DFT results

[RPBE] Li (Im-3m): unit cell volume = 42.09 Å³, number of atoms in the cell = 2
[DFT (r2SCAN)] Gd4AsP2 (C2/c, #15): cell volume (Z = 4) = 750.1 Å³